Simulation summary

compound	space group	theory	result
YAlC	Cmcm	r²SCAN	spin polarization of the current (negative for minority spin) 0.0 %
Pr2PtSi3	P6/mmm	r2SCAN+rVV10	spin polarization of the current (negative for minority spin) 0.0 %; square root of the Fermi-surface average of v_F² 4.69 10⁵ m/s; lowest plasma frequency ωp along any direction 3.36 eV; bulk resistivity times mean free path, ρ0λ 21.2 10⁻¹⁶ Ω m²; (ρλ)_min (best transport axis) 19.4 10⁻¹⁶ Ω m²; worst-axis ρλ product 22.2 10⁻¹⁶ Ω m²
La2Ni2I	P-6m2	r2SCAN+rVV10	spin polarization of the current (negative for minority spin) 0.0 %
Lu4PbC2Sb	P63/mmc	r2SCAN+rVV10	spin polarization of the current (negative for minority spin) 0.0 %; square root of the Fermi-surface average of v_F² 8.47 10⁵ m/s; lowest plasma frequency ωp along any direction 0.25 eV; bulk resistivity times mean free path, ρ0λ 23.5 10⁻¹⁶ Ω m²; (ρλ)_min (best transport axis) 15.7 10⁻¹⁶ Ω m²; largest principal plasma frequency 5.50 eV
Zr10ReSb5	I422	r²SCAN	spin polarization of the current (negative for minority spin) 0.0 %; lowest plasma frequency ωp along any direction 1.53 eV; largest principal plasma frequency 3.01 eV; bulk resistivity times mean free path, ρ0λ 28.1 10⁻¹⁶ Ω m²; (ρλ)_min (best transport axis) 15.1 10⁻¹⁶ Ω m²; worst-axis ρλ product 49.0 10⁻¹⁶ Ω m²
Ni3P	I-4	r²SCAN	spin polarization of the current (negative for minority spin) 0.0 %; lowest plasma frequency ωp along any direction 2.13 eV; largest principal plasma frequency 3.52 eV; bulk resistivity times mean free path, ρ0λ 17.0 10⁻¹⁶ Ω m²; (ρλ)_min (best transport axis) 10.2 10⁻¹⁶ Ω m²; worst-axis ρλ product 25.5 10⁻¹⁶ Ω m²
Pt3Te2	R-3m	r²SCAN	spin polarization of the current (negative for minority spin) 0.0 %; lowest plasma frequency ωp along any direction 4.54 eV; largest principal plasma frequency 6.13 eV; bulk resistivity times mean free path, ρ0λ 11.6 10⁻¹⁶ Ω m²; (ρλ)_min (best transport axis) 10.1 10⁻¹⁶ Ω m²; worst-axis ρλ product 16.4 10⁻¹⁶ Ω m²
Nd3HfAs5	P63/mcm	r2SCAN+rVV10	spin polarization of the current (negative for minority spin) 0.0 %; square root of the Fermi-surface average of v_F² 6.41 10⁵ m/s; lowest plasma frequency ωp along any direction 1.73 eV; bulk resistivity times mean free path, ρ0λ 34.2 10⁻¹⁶ Ω m²; (ρλ)_min (best transport axis) 17.1 10⁻¹⁶ Ω m²; worst-axis ρλ product 68.5 10⁻¹⁶ Ω m²
K4AgSnBi2	Pma2	r2SCAN+rVV10	spin polarization of the current (negative for minority spin) 0.0 %; square root of the Fermi-surface average of v_F² 6.98 10⁵ m/s; lowest plasma frequency ωp along any direction 0.21 eV; bulk resistivity times mean free path, ρ0λ 105.7 10⁻¹⁶ Ω m²; (ρλ)_min (best transport axis) 46.0 10⁻¹⁶ Ω m²; ωp,max 3.35 eV
Na3Cu4Se4	P2/m	r2SCAN+rVV10	spin polarization of the current (negative for minority spin) 0.0 %
ThB2C	Pmma	PBE	spin polarization of the current (negative for minority spin) 0.0 %
Ca3Tl5	Cmcm	r2SCAN+rVV10	spin polarization of the current (negative for minority spin) 0.0 %; square root of the Fermi-surface average of v_F² 5.56 10⁵ m/s; lowest plasma frequency ωp along any direction 3.31 eV; bulk resistivity times mean free path, ρ0λ 26.1 10⁻¹⁶ Ω m²; (ρλ)_min (best transport axis) 25.5 10⁻¹⁶ Ω m²; worst-axis ρλ product 27.3 10⁻¹⁶ Ω m²